Al2 Cu3 La1 O6 in C2/m | SCAN (remark: doubtful: it includes the strain energy of another functional's geometry) | excess enthalpy over a mechanical mixture of R-3m CuAlO2 and R-3m CuLaO2 148.8 meV atom⁻¹